Simulation summary

crystal & space group & case & method & remark & result \\
\hline
LaGaTe2 & P21/m & O on Te's site, site 2e at 0.7 0.25 0.42 & r2SCAN+rVV10 with HSE06 band edges & further charges may be stable & (2-/0) level relative to the valence band maximum 1.17 eV; (2-/0) level's depth below the conduction band minimum 0.35 eV; (3-/2-) level relative to the valence band maximum 1.45 eV; (3-/2-) level's depth below the conduction band minimum 0.07 eV; (4-/3-) level relative to the valence band maximum 1.52 eV; (4-/3-) level's depth below the conduction band minimum 0.00 eV \\
Sc2BiSe & R-3m & (10-11) surface, ending in half a plane of Se over Sc & DFT-r2SCAN & - & direction-averaged surface stress (tensile positive) 0.5 N/m \\
cubic PbSe(110) covered by rhombohedral RbYS$_2$(10-14) & - & - & r2SCAN+rVV10 with HSE06 band edges & - & valence band discontinuity ΔE$_v$ (positive if higher in the film) -1.19 eV; conduction band discontinuity ΔE$_c$ (positive if higher in the film) 1.72 eV \\
CaCuBi & Pnma & - & DFT-PBEsol & - & G$_H$ 30.75 GPa; Hill-averaged Young's modulus 77.80 GPa; Voigt-Reuss-Hill Poisson ratio ν$_{VRH}$ 0.265; v$_L$ (polycrystal) 3.578 km s⁻¹; transverse sound velocity v$_t$ of the polycrystalline aggregate 2.023 km s⁻¹; elastic-constant Debye temperature T$_D$ 235.4 K \\